First-principles data

Q: What does r2SCAN give for MnCo2GaC (No. 123)?
A: The 4p orbital population per Ga atom (occupied states) is 2.5, the gallium 4p band centre (filled states only, Fermi level at zero) is -3.79 eV, the 2p orbital population per C atom (occupied states) is 3.5 and the carbon 2p band centre (filled states only, Fermi level at zero) is -5.54 eV.

Q: What does HSE06 give for the germanium–lanthanum complex (GeAl–LaAl) in α-aluminum(III) oxide?
A: The total spin moment for q = +3 is 2 μ_B, the total spin moment for q = +2 is 1 μ_B, the total spin moment for q = +1 is 0 μ_B and the total spin moment for q = -1 is 0 μ_B.

Task: estimate the PET-OMAD-S+D3(BJ) (machine-learned potential) result for InS (indium(II) sulfide) (No. 166) (-3% biaxial strain in (0001), no Poisson relaxation).
Answer: softest optical mode frequency at q = 0 (negative if unstable) 64.55 cm^-1

Q: What does r2SCAN give for the (10-10) surface of Fe3Co2Ir3 (R-3m)?
A: The E_surf is 2.61 J/m2.

Q: What does optB86b-vdW give for Ta5CoSi2 (No. 115)?
A: The theoretical band gap E_g is 0.00 eV.

Q: What does r2SCAN give for Ag2AuPS4 (No. 42)?
A: The electric field gradient V_zz at Ag is 3.67 ×10²¹ V/m², the electric field gradient V_zz at P is -2.63 ×10²¹ V/m² and the phosphorus electric field gradient (EFG) asymmetry parameter is 0.67.

Q: What does r²SCAN + SOC give for conduction electrons in nitratine (nitrate of soda) (No. 167)?
A: The Seebeck coefficient (1e+18 cm⁻³ doping, 600 K) is -712 μV/K, the Seebeck coefficient (1e+19 cm⁻³ doping, 600 K) is -514 μV/K, the Seebeck coefficient (1e+20 cm⁻³ doping, 600 K) is -317 μV/K and the Seebeck coefficient (1e+21 cm⁻³ doping, 600 K) is -134 μV/K.

Task: estimate the HSE06 result for NaTl2RhCl6 (No. 225).
Answer: theoretical band gap E_g 2.91 eV

Task: estimate the r²SCAN+rVV10 result for calcium(111) [Fm-3m]/bismuth oxysulfide (021) [Pnnm].
Answer: minimum interfacial distance 2.17 Å

Task: estimate the r2SCAN result for the (100) surface of CsCl-type LaCd (Pm-3m) (ending in La over Cd).
Answer: E_vac − E_F 2.90 eV

Q: What does r²SCAN+rVV10 give for MgCdSe2 (No. 8)?
A: The rigidity modulus is 15.2 GPa, the modulus of elasticity is 41.6 GPa, the lateral contraction ratio ν is 0.37, the density is 4.50 g/cc, the bulk modulus is 52.0 GPa and the universal anisotropy index (5G_V/G_R + K_V/K_R − 6) is 0.16.

Task: estimate the r2SCAN result for Sr7Au5 (No. 12).
Answer: DOS at E_F with SOC 0.39 per eV per atom

Q: What does r2SCAN give for Y3Cu3Ga8 (No. 71)?
A: The real part ε_1 of the complex permittivity for 633 nm light is -0.69 and the imaginary part of the dielectric function at 633 nm is 30.

Q: What does r²SCAN+U give for Rb2Co(H2P2O7)2·2H2O (No. 2)?
A: The rigidity modulus is 12.6 GPa, the modulus of elasticity is 32.1 GPa, the lateral contraction ratio ν is 0.28, the density is 2.77 g/cc, the bulk modulus is 22.6 GPa and the universal anisotropy index (5G_V/G_R + K_V/K_R − 6) is 2.4.

Task: estimate the r²SCAN+rVV10 result for the La5Bi3 (10-11) surface (No. 193) (top layer a half-occupied layer of La, then Bi).
Answer: E_vac − E_F 2.91 eV

Task: estimate the HSE06 result for the O(1s) photoemission peak of orthorhombic lanthanum iron oxide (No. 62).
Answer: core-level binding energy referenced to the VBM 526.75 eV